Computed values

* Na₂Cm₂Ti₃O₁₀ (space group I4/mmm): DFT (r2SCAN) energy above the convex hull 37 meV/atom, cohesive energy 6.25 eV atom⁻¹, density 6.77 g/cm3, M_tot 0.00 μB per formula unit, formation energy with SOC -3.164 eV atom⁻¹
* Rb₂(OH)I (space group P2₁/m): r2SCAN+rVV10 energy above the convex hull 6 meV/atom, cohesive energy 3.21 eV atom⁻¹, density 3.63 g/cm3, formation energy with SOC -1.546 eV atom⁻¹
* Ba₄As₂O (space group Cmce): r2SCAN+rVV10 energy above the convex hull 0.0 meV/atom, cohesive energy 4.36 eV atom⁻¹, density 5.21 g/cm3
* Y₃AgSiSe₇ (space group P6₃): DFT (r2SCAN) energy above the convex hull 27 meV/atom, cohesive energy 4.63 eV atom⁻¹, density 5.59 g/cm3
* RhPS (space group Pca2₁): DFT (r2SCAN) energy above the convex hull 0.0 meV/atom, cohesive energy 4.80 eV atom⁻¹, density 6.06 g/cm3 [experimental value: RhPS (pyrite type): density 6.14 g/cm³ (298 K, X-ray density)]
* C₁₆H₁₂ClN₃S (space group P1̄): r2SCAN+rVV10 energy above the convex hull 285 meV/atom, cohesive energy 5.13 eV atom⁻¹, density 1.51 g/cm3
* La₃ZnGaSe₇ (space group P6₃): r2SCAN+rVV10 energy above the convex hull 0.0 meV/atom, cohesive energy 4.79 eV atom⁻¹, density 5.90 g/cm3
* Zn₃(PO₄)₂·8H₂O (space group C2/m): r2SCAN+rVV10 energy above the convex hull 0.0 meV/atom, cohesive energy 4.04 eV atom⁻¹, density 3.04 g/cm3
* C₉H₇NS₂ (space group P2₁/c): r2SCAN+rVV10 energy above the convex hull 187 meV/atom, cohesive energy 5.07 eV atom⁻¹, density 1.52 g/cm3
* Al2S3 (space group C2/m): DFT (r2SCAN) energy above the convex hull 54 meV/atom, cohesive energy 4.40 eV atom⁻¹, density 2.77 g/cm3 [experimental value: Al2S3 (P61): cohesive energy 4.59 eV per atom (heats of formation); Al2S3 (wurtzite): density 2550 kg/m³, or 2.55 g/cm³]
* Na₃MnRh₃O₈ (space group R3̄m): r2SCAN+U energy above the convex hull 5 meV/atom, density 5.51 g/cm3
* KY₂AuTe₄ (space group Cmcm): r2SCAN+rVV10 energy above the convex hull 43 meV/atom, cohesive energy 4.26 eV atom⁻¹, density 6.08 g/cm3, formation energy with SOC -1.318 eV atom⁻¹
* Rb₂Ga₂Sb₂Se (space group C2/m): r2SCAN+rVV10 energy above the convex hull 58 meV/atom, cohesive energy 2.91 eV atom⁻¹, density 4.56 g/cm3, formation energy with SOC -0.622 eV atom⁻¹
* Sr₂TaN₃ (space group C2/c): DFT (r2SCAN) energy above the convex hull 0.0 meV/atom, cohesive energy 5.68 eV atom⁻¹, density 6.20 g/cm3, formation energy with SOC -1.356 eV atom⁻¹
* NaCd2InO4 (space group I-42m): DFT (r2SCAN) energy above the convex hull 135 meV/atom, cohesive energy 3.56 eV atom⁻¹, density 5.53 g/cm3
* ScVNi₂Sn₂ (space group Pmn2₁): DFT (r2SCAN) energy above the convex hull 0.0 meV/atom, cohesive energy 4.54 eV atom⁻¹, density 7.11 g/cm3, formation energy with SOC -0.456 eV atom⁻¹